PtMn2W (P4/mmm) (ε_[110] = +0.8%, uniaxial) was studied in PBEsol+DMFT, where its electronic specific heat coefficient equals 28.432 mJ/(mol K²).

The (110) surface of WMn2Si (Fm-3m) (8.1 Å film) was studied in PBEsol+DMFT, where its electronic specific heat coefficient equals 22.148 mJ/(mol K²).

The (100) surface plane of NiCaCN (P4/nmm) (5.1 Å thick film) was studied in PBEsol+DMFT, where its electronic specific heat coefficient equals 5.248 mJ/(mol K²).

Within PBEsol+DMFT, Fe4VSc3 (R-3m) is found to have an electronic specific heat coefficient of 59.184 mJ/(mol K²).

Within PBEsol+DMFT, ScFe5 (P6/mmm) is found to have an electronic specific heat coefficient of 184.56 mJ/(mol K²).

RuNiMo (P-6m2) (using the MoNiCu cell parameters) was studied in PBEsol+DMFT, where its electronic specific heat coefficient equals 14.748 mJ/(mol K²).

NbSeI (F-43m) was studied in PBEsol+DMFT, where its electronic specific heat coefficient equals 10.701 mJ/(mol K²).

InTi2Hf3 (Cmmm) was studied in PBEsol+DMFT, where its electronic specific heat coefficient equals 19.644 mJ/(mol K²).

Within PBEsol+DMFT, Mo2HfS6 (P-31m) is found to have an electronic specific heat coefficient of 10.773 mJ/(mol K²).

Within PBEsol+DMFT, Ti4C3O (R-3m) is found to have an electronic specific heat coefficient of 8.128 mJ/(mol K²).

PdCaN (P42/mmc) (using the CaNiN cell parameters) was studied in PBEsol+DMFT, where its electronic specific heat coefficient equals 2.100 mJ/(mol K²).

CuPtCo2O4 (P2/c) (2 + 2 superlattice) was studied in PBEsol+DMFT, where its electronic specific heat coefficient equals 3.792 mJ/(mol K²).

CuClI (P-1) (ε_[100] = +0.75%, uniaxial) was studied in PBEsol+DMFT, where its electronic specific heat coefficient equals 2.616 mJ/(mol K²).

Within PBEsol+DMFT, TiMoV2N4 (P-6m2) is found to have an electronic specific heat coefficient of 16.440 mJ/(mol K²).

GaZn2Mo (P4/mmm) was studied in PBEsol+DMFT, where its electronic specific heat coefficient equals 9.468 mJ/(mol K²).

Within PBEsol+DMFT, B2 AlRu (Pm-3m) (+4.5% shear deformation between [001] and [110]) is found to have an electronic specific heat coefficient of 4.552 mJ/(mol K²).

Within PBEsol+DMFT, the (110) surface of ScZrRuFe (F-43m) (8.9 Å film) is found to have an electronic specific heat coefficient of 32.444 mJ/(mol K²).

PdTa (P4/nmm) (ε_[100] = -2%, uniaxial) was studied in PBEsol+DMFT, where its electronic specific heat coefficient equals 2.580 mJ/(mol K²).

Within PBEsol+DMFT, PtRhFeV (Pmmm) (at 12 GPa) is found to have an electronic specific heat coefficient of 15.128 mJ/(mol K²).

Within PBEsol+DMFT, Ni5GeS2 (I4/mmm) is found to have an electronic specific heat coefficient of 15.224 mJ/(mol K²).

Within PBEsol+DMFT, V2ZrC2 (Immm) is found to have an electronic specific heat coefficient of 4.795 mJ/(mol K²).

Ni10CrV (C2/m) was studied in PBEsol+DMFT, where its electronic specific heat coefficient equals 68.38 mJ/(mol K²).

Within PBEsol+DMFT, AuPtRuV (Pmmm) (biaxially strained by +1.5% in the (100) plane) is found to have an electronic specific heat coefficient of 19.928 mJ/(mol K²).

Pt2TiS3Se3 (P3m1) (biaxially strained by -3% in the (0001) plane) was studied in PBEsol+DMFT, where its electronic specific heat coefficient equals 1.197 mJ/(mol K²).